According to r2SCAN, monoclinic Ti11Co4Pt9 [P2/m, no. 10] has a magnetic moment of 0.09 μB/atom.
At the r2SCAN level, ZrO(SO4) [C2/c] shows an electrons per atom (filled shells, Zr 4d) of 1.8, a band centre from the valence band top (filled shells, Zr 4d) of -3.00 eV, an electrons per atom (filled shells, S 3p) of 1.2, a band centre from the valence band top (filled shells, S 3p) of -6.70 eV, an electrons per atom (filled shells, O 2p) of 4.9 and a band centre from the valence band top (filled shells, O 2p) of -2.81 eV.
According to HSE06, tetragonal NiTaO4 [I4_1md, no. 109] has a calculated band gap of 2.07 eV.
At the PBEsol level, Te(I) (site 2 of 2) in a sheet of Bi2SSeI2 (1 out of 12) (remark: doubtful) shows an ionization potential of 5.98 eV.
According to r2SCAN, trigonal Mg5TeSe4 [P3m1, no. 156] has a r2SCAN gap without the coupling of 2.18 eV.
According to r²SCAN+rVV10, monoclinic LiTlY2Cl8 [P2/m, no. 10] has a nearest neighbours (Li–Cl) of 2.54 Å, a nearest neighbours (Y–Cl) of 2.59 Å and a nearest neighbours (Tl–Cl) of 3.01 Å.
At the r²SCAN+rVV10 level, InAlS3 [P21/m] shows a quadrupole coupling size (Al) of 1.24 MHz and a highest NQR line (Al) of 0.372 MHz.
At the r2SCAN level, triclinic Bi3O2(AsO4)2 [P-1, no. 2] shows an electrons per atom (filled shells, As 4p) of 1.2, a band centre from the valence band top (filled shells, As 4p) of -4.77 eV, an electrons per atom (filled shells, O 2p) of 4.9 and a band centre from the valence band top (filled shells, O 2p) of -2.50 eV.
At the HSE06 level, Rb2AgI3 [Pnma] shows a calculated least direct gap of 3.75 eV, a calculated band gap with spin-orbit coupling of 3.47 eV and a calculated least direct gap with spin-orbit coupling of 3.47 eV.
At the r2SCAN level, the 193Ir Mössbauer spectrum of TiIr4Zn3 [I4/mmm] shows an isomer shift against Ir metal (Ir) of -0.54 mm/s.
According to r2SCAN, tetragonal Hf2MoB2 [P4/mbm, no. 127] has a mean Bader basin volume (Hf) of 12.4 Å³, a mean Bader basin volume (Mo) of 17.5 Å³ and a mean Bader basin volume (B) of 12.1 Å³.
At the r2SCAN level, the (0 1 1) surface of orthorhombic Y5Co5Ga [Cmcm, no. 63] (terminated by Y over YCo2) shows a work function of 2.74 eV.